Calculated properties

- rhombohedral strontium carbonate (SrCO3) (R32, No. 155): DFT-r2SCAN unit cell volume (hexagonal axes) 218.1 Å³, number of formula units Z 3
- CuAlNI (R3m): DFT-PBE unit cell volume (hexagonal axes, 12 atoms) 233.9 Å³